Simulation summary

Within HSE06, the (001) face of ordered In₀.₇₅Ga₀.₂₅Sb in I4̄2m (terminated by a half layer of In over 2 Sb, from the bulk band edges) is found to have a surface electron affinity of 4.09 eV.

Within r2SCAN+rVV10, the (011) face of Al₂SrTe₂Se₂ in Cccm (terminated by TeSe over SrAl₂, from the bulk band edges) is found to have a surface electron affinity of 3.43 eV.